DFT results

Hg3ZnSeTe3 [Pm, #6] | MACE-MPA-0 (machine-learned potential) | G_Hill: 14.90 GPa | Hill-averaged Young's modulus: 39.44 GPa | polycrystalline Poisson's ratio ν (Hill average): 0.324 | polycrystalline longitudinal sound velocity: 2.865 km s⁻¹ | polycrystalline shear wave velocity: 1.462 km s⁻¹ | Debye temperature from elastic constants: 151.1 K
Tl3SbS3 [R3m, #160] | r2SCAN + SOC (remark: The undoped crystal's own electrons and holes change the coefficient by 10 μV/K or more up to 10¹⁸ per cm³ at 900 K, and the second set's often at heavier doping and lower temperature too. Those values hang on the gap, and on giving electrons and holes the same relaxation time. r2SCAN usually makes a gap too narrow. HSE06 gives these bands a gap of 1.58 eV) | undoped Seebeck coefficient at 900 K: -360 uV/K